With HSE06, we obtain for CdZn5STe4Se (space group Cm) a conventional cell volume of 655.3 Å³ and a number of atoms in the cell of 24.
With r²SCAN, we obtain for CsCl-type IrAl a conventional cell volume (Z = 1) of 26.83 Å³.
Calculations on TmMg2 (space group Cmcm) with r²SCAN yield a conventional cell volume of 901.8 Å³ and a number of formula units Z of 12.
Calculations on Cu2InGaTe4 (space group I-4) with GGA-PBE yield a conventional cell volume of 476.0 Å³ and a number of atoms in the cell of 16.
With GGA-PBEsol, we obtain for MgHgZnTe3 (space group Pmm2) a conventional cell volume (Z = 2) of 381.6 Å³ and a volume per atom of 31.80 Å³.
Calculations on cadmium metastannate (space group Cmcm) with HSE06 yield a conventional cell volume (20 atoms) of 240.3 Å³.
With r²SCAN, we obtain for La2Ir2Si (space group C2/c) a conventional cell volume (Z = 4) of 434.6 Å³.
With SevenNet-0+D3(BJ) (machine-learned potential), we obtain for plumbic oxide (space group I4/m) a conventional cell volume of 433.0 Å³ and a number of atoms in the cell of 24.
Calculations on MgLaPtGe2 (space group I-4m2) with r²SCAN yield a conventional cell volume of 200.5 Å³ and a number of formula units Z of 2.
Calculations on VCu3 (space group Pm-3m) with GGA-PBEsol yield a conventional cell volume (4 atoms) of 49.76 Å³.
Calculations on ZnSi4P4Br2 (space group Pm) with r²SCAN+rVV10 yield a conventional cell volume (Z = 1) of 237.9 Å³.
Calculations on Al2TeS4 (space group C2/m) with r²SCAN+D4 yield a conventional cell volume (14 atoms) of 329.0 Å³ and a volume per atom of 23.50 Å³.
With LDA, we obtain for Cd2HgTe3 (space group I4/mmm) a conventional cell volume (12 atoms) of 316.6 Å³ and a volume per atom of 26.38 Å³.
Calculations on BaSrHfZrO6 (space group Pmmm) with MACE-MPA-0 (machine-learned potential) yield a conventional cell volume of 148.1 Å³ and a number of formula units Z of 1.
With MACE-MPA-0 (machine-learned potential), we obtain for Co3NiAl4 (space group Im-3m) a conventional cell volume of 187.0 Å³ and a number of atoms in the cell of 16.
Calculations on NbNi4B2 (space group Cmmm) with r²SCAN yield a conventional cell volume (Z = 2) of 137.9 Å³.
With LDA, we obtain for RbAuI3 (space group C2/m) a conventional cell volume of 729.8 Å³ and a number of atoms in the cell of 20.
Calculations on CeRu2Si2 (space group I4/mmm) with rev-vdW-DF2 yield a conventional cell volume (Z = 2) of 169.1 Å³ and a volume per atom of 16.91 Å³.
Calculations on MgRh3In2 (space group Cmmm) with PET-OMAD-S (machine-learned potential) yield a conventional cell volume of 376.9 Å³ and a number of formula units Z of 4.
With r²SCAN, we obtain for Sn3Ge3As8 (space group R3) a conventional cell volume (hexagonal axes) of 1067 Å³ and a number of atoms in the cell of 42.
Calculations on WSSe (space group Cm) with PET-MAD-S 1.6+D3(BJ) (machine-learned potential) yield a conventional cell volume of 465.0 Å³ and a number of formula units Z of 8.
With HSE03+SOC, we obtain for yttrium oxyselenide (space group I4/mmm) a conventional cell volume (Z = 2) of 175.8 Å³.
With MACE-MPA-0 (machine-learned potential), we obtain for silver cobaltite (space group P4/mmm) (remark: not the ground state; doubtful: it relaxed to a cell whose proportions differ from the given one's by over 8%) a conventional cell volume (4 atoms) of 45.07 Å³.
With MEAM (force field), we obtain for Pt2Ni3 (space group C2/m) a conventional cell volume of 126.2 Å³, a number of formula units Z of 2 and a volume per atom of 12.62 Å³.